{"formula": "Cs2AgRhBr6", "sg": "Fm-3m", "xc": "r2SCAN+rVV10", "field gradient Vzz (Cs) [×10²¹ V/m²]": 0.00, "field gradient Vzz (Ag) [×10²¹ V/m²]": 0.00, "field gradient Vzz (Rh) [×10²¹ V/m²]": 0.00, "field gradient Vzz (Br) [×10²¹ V/m²]": 46.3, "field gradient's asymmetry (Br)": 0.00, "quadrupole coupling size (Br) [MHz]": 345}
{"formula": "Cs3Ag2HP4O14", "sg": "P-1", "xc": "HSE06", "calculated band gap [eV]": 2.41}
{"formula": "CaCu4As2", "sg": "R-3m", "xc": "SOGGA", "calculated band gap [eV]": 0.00}
{"formula": "1T-SnSe2", "sg": "P-3m1", "case": "Ni on Sn's site", "xc": "r2SCAN+rVV10 with HSE06 band edges", "unpaired electrons (charge +2)": 0.00, "unpaired electrons (charge +1)": 1, "unpaired electrons (charge 0)": 0.00, "unpaired electrons (charge -1)": 1}
{"formula": "C32H36N2", "sg": "P-1", "xc": "HSE06", "calculated least direct gap [eV]": 2.43, "calculated band gap with spin-orbit coupling [eV]": 2.13}
{"formula": "PbCdF6", "sg": "P-31c", "xc": "r2SCAN", "electron density of states mass [m_e]": 0.61, "effective density of conduction states at 300 K [per cm³]": 1.2e+19, "distance to the next conduction band [eV]": 0.93, "hole mass [m_e]": 3.1, "hole density of states mass [m_e]": 9.2, "effective density of valence states at 300 K [per cm³]": 7e+20}
{"formula": "VCu7", "sg": "Fm-3m", "xc": "PBEsol", "remark": "without LO-TO splitting", "highest zone-center phonon [cm⁻¹]": 285}
{"formula": "FrScCr2O8", "sg": "P-3", "xc": "r2SCAN+U", "energy above hull [meV/atom]": 0.0, "density [g/cm³]": 3.72, "formation energy with spin-orbit coupling [eV/atom]": -2.302}
{"formula": "F-43m InP(111)A/F-43m AlSb(111)B, fit 3", "xc": "r2SCAN+rVV10", "work of separation [J/m²]": 2.13, "shortest distance across [Å]": 2.47, "interface dipole [eV]": -0.35}
{"formula": "Ga4C3", "sg": "R-3m", "case": "+1.6% biaxial strain in the (0001) plane, other dimensions held", "xc": "GW (G0W0 from r2SCAN)", "calculated smallest direct gap [eV]": 1.843}
{"formula": "C10H5F3N4S", "sg": "P-1", "xc": "r2SCAN+rVV10", "electrons per atom (filled shells, C 2p)": 2.4, "band centre from the valence band top (filled shells, C 2p) [eV]": -5.89, "electrons per atom (filled shells, H 1s)": 0.6, "band centre from the valence band top (filled shells, H 1s) [eV]": -6.26, "electrons per atom (filled shells, N 2p)": 3.6, "band centre from the valence band top (filled shells, N 2p) [eV]": -4.17}
{"formula": "LaRhAsN", "sg": "P4/nmm", "xc": "r2SCAN", "electrons per atom (filled shells, As 4s)": 1.3, "band centre from the Fermi level (filled shells, As 4s) [eV]": -12.37, "electrons per atom (filled shells, As 4p)": 3.0, "band centre from the Fermi level (filled shells, As 4p) [eV]": -5.44, "electrons per atom (filled shells, N 2p)": 3.9, "band centre from the Fermi level (filled shells, N 2p) [eV]": -4.11}